compound  symmetry  case  functional  remark  result  lab value
LiAsCl6  R-3  -  PET-MAD-S 1.6+D3(BJ) (machine-learned potential)  -  lowest optical phonon at the zone centre (negative if imaginary) 88.65 cm⁻¹  -
TiWCo6  P-6m2  -  EAM (force field)  -  lowest optical phonon at the zone centre (negative if imaginary) 55.25 cm⁻¹  -
NiAs-type PtSn  P63/mmc  at 4 GPa  LDA  -  lowest optical phonon at the zone centre (negative if imaginary) 85.53 cm⁻¹  -
alpha-lithia  -  -2% biaxial strain in the (111) plane  PBE+D3(BJ)  -  lowest optical phonon at the zone centre (negative if imaginary) 474.1 cm⁻¹  -
palladium silicide  Fm-3m  -  PBEsol  -  lowest optical phonon at the zone centre (negative if imaginary) 192.9 cm⁻¹  -
NbTiMo2  Cmmm  -  PET-OMat-S (machine-learned potential)  -  lowest optical phonon at the zone centre (negative if imaginary) 83.01 cm⁻¹  -
K4ZnAs2  R-3m  -  LDA  -  lowest optical phonon at the zone centre (negative if imaginary) 37.06 cm⁻¹  -
Cr4GaSe8  F-43m  -  SevenNet-l3i5 (machine-learned potential)  -  lowest optical phonon at the zone centre (negative if imaginary) 76.98 cm⁻¹  -
In2Al2P3Sb  Pm  -  r2SCAN+rVV10  -  lowest optical phonon at the zone centre (negative if imaginary) 22.19 cm⁻¹  -
PtAu  R-3m  -  EAM (force field)  -  lowest optical phonon at the zone centre (negative if imaginary) 57.87 cm⁻¹  -
CsCdH3  Pm-3m  -  PBEsol  -  lowest optical phonon at the zone centre (negative if imaginary) 83.57 cm⁻¹  -
Pb2HgTe3  P-3m1  -  PET-OMAD-S (machine-learned potential)  -  lowest optical phonon at the zone centre (negative if imaginary) 38.86 cm⁻¹  -
hexagonal magnesium diboride  -  at 10 GPa  PBEsol  -  lowest optical phonon at the zone centre (negative if imaginary) 377.2 cm⁻¹; resistivity from phonons at 300 K (in the basal plane) 4.732 μΩ cm; resistivity from phonons at 300 K (along c) 4.374 μΩ cm; electron-phonon coupling constant λ 0.530; electrons' mean free path at 300 K 23.54 nm  MgB2 (P6/mmm) at ambient pressure: resistivity 14.4 μΩ cm (polycrystal, 300 K, fully dense, minor MgO, four-probe), resistivity 16 μΩ cm (single crystal, 270 K, approximate), electron–phonon coupling constant 0.9 (by McMillan's formula, from measured Tc and average phonon energy, mu* = 0.1 assumed)
BN  F-43m  -3% biaxial strain in the (001) plane  SevenNet-0+D3(BJ) (machine-learned potential)  -  lowest optical phonon at the zone centre (negative if imaginary) 803.9 cm⁻¹  -
TiNbCN  P4/mmm  -  r2SCAN  -  lowest optical phonon at the zone centre (negative if imaginary) 237.7 cm⁻¹  -
Ta2WIr  P4/mmm  -  PBEsol  -  lowest optical phonon at the zone centre (negative if imaginary) 110.0 cm⁻¹  -
HfTiGe2  P4/mmm  -  r2SCAN  -  lowest optical phonon at the zone centre (negative if imaginary) 91.95 cm⁻¹  -
L10 PtPd  P4/mmm  -1.5% biaxial strain in the (001) plane, other dimensions held  PBEsol  -  lowest optical phonon at the zone centre (negative if imaginary) 157.6 cm⁻¹  -
VO  Pm-3m  on the lattice of NbO  LDA  -  lowest optical phonon at the zone centre (negative if imaginary) -82.03 cm⁻¹  -
MgCdTe2  P-4m2  -  PBE  -  lowest optical phonon at the zone centre (negative if imaginary) 44.28 cm⁻¹; mean electronic relative permittivity 6.887; long-wavelength refractive index (mean over directions) 2.624  -
Hf3VN4  Pm-3m  -  PET-OMat-S (machine-learned potential)  not the ground state  lowest optical phonon at the zone centre (negative if imaginary) 113.6 cm⁻¹  -
Nb2Zr2CN  P4mm  -  PET-MAD-S 1.6 (machine-learned potential)  -  lowest optical phonon at the zone centre (negative if imaginary) 115.1 cm⁻¹  -
BeZnSeTe  P3m1  -  PBEsol  -  lowest optical phonon at the zone centre (negative if imaginary) 59.84 cm⁻¹; mean electronic relative permittivity 7.377; mean lattice thermal conductivity at 300 K 21.07 W/(m K); lattice thermal conductivity across the c axis at 300 K 22.95 W/(m K); lattice thermal conductivity along the c axis at 300 K 17.28 W/(m K); mean lattice thermal conductivity at 300 K with a single isotope of each element 23.23 W/(m K)  -
LiGa2Sn  Fm-3m  on the lattice of LiAg2Sn  PET-OMat-S (machine-learned potential)  -  lowest optical phonon at the zone centre (negative if imaginary) 101.2 cm⁻¹  -